| Formula | Space group | System | Method | Remark | Result |
|---|---|---|---|---|---|
| hexagonal dichromium nitride | - | arsenic dopant on a nitrogen site (As_N) (site 1 of 2), 11.1% As-doped | PBEsol+DMFT | - | largest lasting magnetic moment of any d shell in the paramagnetic regime 0.399 Bohr magnetons; max. d-shell μ_inst 2.055 Bohr magnetons |
| Cu2NiGeO5 | C2/m | - | PBEsol+DMFT | - | largest lasting magnetic moment of any d shell in the paramagnetic regime 1.884 Bohr magnetons; max. d-shell μ_inst 1.915 Bohr magnetons |
| ScMnRuGe2 | I-4m2 | - | PBEsol+DMFT | - | largest lasting magnetic moment of any d shell in the paramagnetic regime 2.784 Bohr magnetons; max. d-shell μ_inst 3.107 Bohr magnetons |
| Nb4W5 | I4/mmm | +2.4% uniaxial strain along [110] | PBEsol+DMFT | - | largest lasting magnetic moment of any d shell in the paramagnetic regime 0.051 Bohr magnetons; max. d-shell μ_inst 1.714 Bohr magnetons; quasiparticle mass enhancement factor m*/mb 1.043 |
| NaRh3B | P6/mmm | on the lattice of NaPt3B | PBEsol+DMFT | - | largest lasting magnetic moment of any d shell in the paramagnetic regime 0.174 Bohr magnetons; max. d-shell μ_inst 1.255 Bohr magnetons; quasiparticle mass enhancement factor m*/mb 1.281 |
| Hf3Zr3FeSe2 | P31m | 2 + 2 superlattice | PBEsol+DMFT | - | largest lasting magnetic moment of any d shell in the paramagnetic regime 0.235 Bohr magnetons; max. d-shell μ_inst 1.765 Bohr magnetons; quasiparticle mass enhancement factor m*/mb 1.077 |
| HfRu2TiO8 | Cmmm | - | PBEsol+DMFT | - | largest lasting magnetic moment of any d shell in the paramagnetic regime 1.550 Bohr magnetons; max. d-shell μ_inst 1.994 Bohr magnetons |
| Cr4Ru8BeSn3 | Pm-3m | - | PBEsol+DMFT | not the ground state | largest lasting magnetic moment of any d shell in the paramagnetic regime 2.859 Bohr magnetons; max. d-shell μ_inst 3.225 Bohr magnetons |